crystal; symmetry; theory; remark; result
ordered Ni3Sn0.25Si0.75; #123; r2SCAN; -; cell volume (16 atoms) 174.9 Å³
Fe2Pd; #65; r2SCAN; doubtful: it relaxed to a cell whose proportions differ from the given one's by over 8%; "volume of the unit cell (Z = 4) 159.2 Å³; volume per atom 13.27 Å³"
SrNi4Au8; #139; r2SCAN; -; "cell volume V (26 atoms) 433.4 Å³; volume per atom 16.67 Å³"
Ag2HgSnSe4; #31; PBEsol; -; cell volume V (Z = 2) 437.9 Å³